Simulation summary

TlReTcO<sub>8</sub> (P-1, no. 2) by r2SCAN+rVV10 -> unit cell volume 717.2 Å³, number of formula units Z 4
CdZn<sub>3</sub>O<sub>4</sub> (P-43m, no. 215) by MACE-MPA-0+D3(BJ) (machine-learned potential) -> unit cell volume 105.1 Å³, number of formula units Z 1
Pd7AlGe2 (I4/mmm) by r2SCAN+D3(BJ)-ATM -> unit cell volume (20 atoms) 309.1 Å³
AlB2-type UB<sub>2</sub> by HSE06 -> unit cell volume (Z = 1) 33.36 Å³
Ga<sub>3</sub>AlAs<sub>4</sub> (Cm, no. 8) by PBE -> unit cell volume 382.2 Å³, number of atoms in the cell 16
Hf<sub>3</sub>Pb (Cmcm, no. 63) by PBEsol -> unit cell volume 344.3 Å³, number of formula units Z 4
YInSiMoS<sub>8</sub> (I-4m2, no. 119) by LDA -> unit cell volume (24 atoms) 551.3 Å³
Ti<sub>2</sub>TaNbSi<sub>8</sub> (Pm, no. 6) by PET-MAD-S 1.6 (machine-learned potential) -> unit cell volume 172.5 Å³, number of atoms in the cell 12
Nb2O4(TeO3) (C2) by r2SCAN+D4 -> unit cell volume (Z = 4) 533.2 Å³
Sr<sub>2</sub>MgZn (P4/mmm, no. 123) by r2SCAN+SOC -> unit cell volume 131.7 Å³, number of formula units Z 1, volume per atom 32.93 Å³
MgZnO<sub>2</sub> (P-6m2, no. 187) by WC -> unit cell volume (4 atoms) 44.80 Å³
CoVSi<sub>2</sub> (P4/mmm, no. 123) by LDA -> unit cell volume (Z = 1) 45.01 Å³, volume per atom 11.25 Å³
Zr<sub>2</sub>ZnC (R-3m, no. 166) by LDA -> unit cell volume (hexagonal axes) 188.2 Å³, number of formula units Z 3
Cd<sub>2</sub>SnS<sub>3</sub> (P-3m1, no. 164) by PBEsol -> unit cell volume 126.4 Å³, number of formula units Z 1
L12 Pt<sub>3</sub>Lu (Pm-3m, no. 221) by PET-OMAD-S (machine-learned potential) -> unit cell volume 65.63 Å³, number of atoms in the cell 4, volume per atom 16.41 Å³
CsAlSnO<sub>4</sub> (P2<sub>1</sub>, no. 4) by r2SCAN -> unit cell volume 523.0 Å³, number of formula units Z 4, volume per atom 18.68 Å³
KZrS2 (R-3m) by PBE -> unit cell volume (hexagonal axes) 272.3 Å³, number of atoms in the cell 12
FePt<sub>3</sub> (P4/mmm, no. 123) by MACE-MPA-0 (machine-learned potential) -> unit cell volume 59.82 Å³, number of atoms in the cell 4
InGa<sub>4</sub>AsSb<sub>4</sub> (Imm2, no. 44) by PET-MAD-S 1.6 (machine-learned potential) -> unit cell volume 575.0 Å³, number of formula units Z 2, volume per atom 28.75 Å³
VTe2 (P-6m2) by r2SCAN+rVV10 -> unit cell volume 312.1 Å³, number of formula units Z 4, volume per atom 26.01 Å³
Sr<sub>3</sub>PdAs<sub>4</sub> (Immm, no. 71) by r2SCAN -> unit cell volume (Z = 2) 436.3 Å³
rhombohedral ScAuH2F2 (No. 160) by vdW-DF-cx -> unit cell volume (hexagonal axes, Z = 3) 240.0 Å³
HfZrZnIn (I4/mmm, no. 139) by PET-MAD-S 1.6 (machine-learned potential) -> unit cell volume 316.3 Å³, number of formula units Z 4
TaW3 (Cmcm) by r2SCAN -> unit cell volume (Z = 4) 261.0 Å³
Ag5V12O32 (Cm) by r2SCAN+U -> unit cell volume 1236 Å³, number of formula units Z 2, volume per atom 12.61 Å³
Sc<sub>2</sub>Ge (I4/mmm, no. 139) by r2SCAN -> unit cell volume (Z = 4) 273.7 Å³, volume per atom 22.81 Å³
LaSn<sub>2</sub>BiO<sub>6</sub> (R-3, no. 148) by r2SCAN -> unit cell volume (hexagonal axes) 500.3 Å³, number of atoms in the cell 30, volume per atom 16.68 Å³
KSb5S8 (Pc) by PBE+D3 -> unit cell volume (56 atoms) 1392 Å³, volume per atom 24.85 Å³
Hf<sub>2</sub>Zr (P-62m, no. 189) by r2SCAN -> unit cell volume (6 atoms) 136.4 Å³
MoTiAl<sub>2</sub> (P4/mmm, no. 123) by MS2 -> unit cell volume (4 atoms) 61.44 Å³, volume per atom 15.36 Å³
Hg<sub>3</sub>STe<sub>2</sub> (C2, no. 5) by PET-MAD-S 1.6 (machine-learned potential) -> unit cell volume 372.2 Å³, number of atoms in the cell 12, volume per atom 31.02 Å³
Cu<sub>2</sub>Bi<sub>2</sub>HfO<sub>4</sub>SeS (Cmcm, no. 63) by PBEsol -> unit cell volume (Z = 4) 642.9 Å³